Computed values

| Crystal | Symmetry | Case | Functional | Remark | Result |
|---|---|---|---|---|---|
| Ta3Hg | No. 223 | - | DFT (LDA) | doubtful | DOS within ~0.2 eV of E_F 1.518 states/eV per atom |
| Ag2CuAsTe4 | I-4 | +1% biaxial strain in the (110) plane | PET-OMAD-S (machine-learned potential) | - | strain energy per atom 1.230 meV atom⁻¹; average in-plane stress (tensile positive) 0.662 GPa |
| CuPt-ordered InAs0.5P0.5 | - | - | DFT (r2SCAN) | - | square root of the 1D mean-square displacement of P at 0 K 5.0 pm; square root of the 1D mean-square displacement of P at room temperature 10.0 pm; square root of the 1D mean-square displacement of As at 0 K 4.2 pm; square root of the 1D mean-square displacement of As at room temperature 10.3 pm; square root of the 1D mean-square displacement of In at 0 K 4.1 pm; square root of the 1D mean-square displacement of In at room temperature 10.9 pm |
| VPdPt | No. 44 | - | DFT (r2SCAN) | - | abs(m_spin) on V (SOC) 1.30 Bohr magnetons |
| CaTaVIr2 | No. 119 | - | DFT (r2SCAN) | metallic, and in good metals electrons carry most of the heat | B/G 3.00; P-wave velocity V_P 4.54 km/s; transverse elastic wave velocity v_t 2.18 km/s; average speed of sound 2.45 km/s; Debye temperature θ_D 272 K; minimal lattice thermal conductivity (k_min) 0.69 W/m-K |
| KLi2Bi | R-3m | - | PET-OMAD-S+D3(BJ) (machine-learned potential) | - | G_H 19.88 GPa; E_Hill 42.92 GPa; C11 71.64 GPa; C12 10.51 GPa; C13 -7.50 GPa; C33 35.12 GPa |
| La3Pd4 | No. 148 | (11-20) surface, outermost layer half a layer of Pd, subsurface La, Pd, La, Pd, La, 2 Pd, La and Pd | DFT (r2SCAN) | - | work function 3.29 eV |
| WSb2O6 | P-1 | Sb on W's site, site 2i at 0.27 0.77 -0.0 | r2SCAN with HSE06 band edges | further charges may be stable | (0/1−) level relative to the valence band maximum 0.55 eV; (0/1−) level's depth below the conduction band minimum 1.89 eV |